First-principles data

Mg4Ag5 [P63/mcm, No. 193]; r²SCAN; C_abs/V of a small sphere in water (400–700 nm): 15 μm²/μm³; C_abs/V of a small sphere in water (700–1350 nm): 2.4 μm²/μm³
NbW3Mo2 [Imma, No. 74]; r²SCAN; C_abs/V of a small sphere in water (400–700 nm): 10 μm²/μm³; C_abs/V of a small sphere in water (700–1350 nm): 4.2 μm²/μm³
LaScMgIn [F-43m, No. 216]; r²SCAN; C_abs/V of a small sphere in water (400–700 nm): 15 μm²/μm³; C_abs/V of a small sphere in water (700–1350 nm): 4.4 μm²/μm³
WCrIr6 [P4/mmm, No. 123]; r²SCAN; C_abs/V of a small sphere in water (400–700 nm): 7.0 μm²/μm³; C_abs/V of a small sphere in water (700–1350 nm): 3.6 μm²/μm³
Sc4Zn2Al5 [P2/m, No. 10]; r²SCAN; C_abs/V of a small sphere in water (400–700 nm): 17 μm²/μm³; C_abs/V of a small sphere in water (700–1350 nm): 6.6 μm²/μm³
Pd8Sb2Te [C2/m, No. 12]; r²SCAN; C_abs/V of a small sphere in water (400–700 nm): 21 μm²/μm³; C_abs/V of a small sphere in water (700–1350 nm): 5.8 μm²/μm³
Sr2YPd4Sb3 [P-4m2, No. 115]; r²SCAN; C_abs/V of a small sphere in water (400–700 nm): 19 μm²/μm³; C_abs/V of a small sphere in water (700–1350 nm): 8.3 μm²/μm³
FeCo2GaN [P4/mmm]; r²SCAN; C_abs/V of a small sphere in water (400–700 nm): 14 μm²/μm³; C_abs/V of a small sphere in water (700–1350 nm): 4.5 μm²/μm³
Y2HfIr4Ge3 [P-4m2, No. 115]; r²SCAN; C_abs/V of a small sphere in water (400–700 nm): 12 μm²/μm³; C_abs/V of a small sphere in water (700–1350 nm): 6.4 μm²/μm³
Zr2IrSi [P21/m]; r²SCAN; C_abs/V of a small sphere in water (400–700 nm): 16 μm²/μm³; C_abs/V of a small sphere in water (700–1350 nm): 5.4 μm²/μm³
Ca3Pt7Au2 [R-3m]; r²SCAN; C_abs/V of a small sphere in water (400–700 nm): 18 μm²/μm³; C_abs/V of a small sphere in water (700–1350 nm): 4.0 μm²/μm³
SrPb [Cmcm, No. 63]; r²SCAN; C_abs/V of a small sphere in water (400–700 nm): 13 μm²/μm³; C_abs/V of a small sphere in water (700–1350 nm): 3.8 μm²/μm³
Nb6NiRu5 [C2/m, No. 12]; r²SCAN; C_abs/V of a small sphere in water (400–700 nm): 8.1 μm²/μm³; C_abs/V of a small sphere in water (700–1350 nm): 3.3 μm²/μm³
ScTi3Ir4 [P4/mmm]; r²SCAN; C_abs/V of a small sphere in water (400–700 nm): 9.3 μm²/μm³; C_abs/V of a small sphere in water (700–1350 nm): 4.7 μm²/μm³
AuSn2P [R-3m, No. 166]; r²SCAN; C_abs/V of a small sphere in water (400–700 nm): 9.2 μm²/μm³; C_abs/V of a small sphere in water (700–1350 nm): 2.2 μm²/μm³
BaAu2Ge [I-4m2]; r²SCAN; C_abs/V of a small sphere in water (400–700 nm): 13 μm²/μm³; C_abs/V of a small sphere in water (700–1350 nm): 3.4 μm²/μm³
TaV2Mo6 [P-1, No. 2]; r²SCAN; C_abs/V of a small sphere in water (400–700 nm): 10 μm²/μm³; C_abs/V of a small sphere in water (700–1350 nm): 3.7 μm²/μm³
CeCo3B2 [P6/mmm, No. 191]; r²SCAN; C_abs/V of a small sphere in water (400–700 nm): 12 μm²/μm³; C_abs/V of a small sphere in water (700–1350 nm): 3.7 μm²/μm³
Pd9PtIn2 [P4/mmm]; r²SCAN; C_abs/V of a small sphere in water (400–700 nm): 18 μm²/μm³; C_abs/V of a small sphere in water (700–1350 nm): 3.5 μm²/μm³
Ca2YIn3 [P4/mmm, No. 123]; r²SCAN; C_abs/V of a small sphere in water (400–700 nm): 17 μm²/μm³; C_abs/V of a small sphere in water (700–1350 nm): 6.4 μm²/μm³
NiSbTe [Pmn21, No. 31]; r²SCAN; C_abs/V of a small sphere in water (400–700 nm): 12 μm²/μm³; C_abs/V of a small sphere in water (700–1350 nm): 5.3 μm²/μm³
Ba2Au4SnBi3 [P-4m2, No. 115]; r²SCAN+rVV10; C_abs/V of a small sphere in water (400–700 nm): 18 μm²/μm³; C_abs/V of a small sphere in water (700–1350 nm): 6.2 μm²/μm³
PdAg3 [Pmmn]; r²SCAN; C_abs/V of a small sphere in water (400–700 nm): 28 μm²/μm³; C_abs/V of a small sphere in water (700–1350 nm): 5.2 μm²/μm³
Au5In2Ga [P1, No. 1]; r²SCAN; C_abs/V of a small sphere in water (400–700 nm): 12 μm²/μm³; C_abs/V of a small sphere in water (700–1350 nm): 2.6 μm²/μm³
Hf2ZrRu5B2 [P4/mbm, No. 127]; r²SCAN; C_abs/V of a small sphere in water (400–700 nm): 7.2 μm²/μm³; C_abs/V of a small sphere in water (700–1350 nm): 5.5 μm²/μm³
LaPtAuAl5 [Imm2, No. 44]; r²SCAN; C_abs/V of a small sphere in water (400–700 nm): 11 μm²/μm³; C_abs/V of a small sphere in water (700–1350 nm): 4.8 μm²/μm³
Sr2ZnIn7 [P-4m2, No. 115]; r²SCAN; C_abs/V of a small sphere in water (400–700 nm): 11 μm²/μm³; C_abs/V of a small sphere in water (700–1350 nm): 4.8 μm²/μm³
HfAu4Al2 [R-3m, No. 166]; r²SCAN; C_abs/V of a small sphere in water (400–700 nm): 22 μm²/μm³; C_abs/V of a small sphere in water (700–1350 nm): 3.9 μm²/μm³
C15 NbCr2 [Fd-3m]; r²SCAN; C_abs/V of a small sphere in water (400–700 nm): 8.1 μm²/μm³; C_abs/V of a small sphere in water (700–1350 nm): 2.5 μm²/μm³
La2Ni2Sn [C2/c]; r²SCAN; C_abs/V of a small sphere in water (400–700 nm): 15 μm²/μm³; C_abs/V of a small sphere in water (700–1350 nm): 4.8 μm²/μm³
Pd6Cu2Al [Fmmm, No. 69]; r²SCAN; C_abs/V of a small sphere in water (400–700 nm): 21 μm²/μm³; C_abs/V of a small sphere in water (700–1350 nm): 4.8 μm²/μm³
Ac2Ni2In [Cmmm, No. 65]; r²SCAN; C_abs/V of a small sphere in water (400–700 nm): 17 μm²/μm³; C_abs/V of a small sphere in water (700–1350 nm): 5.3 μm²/μm³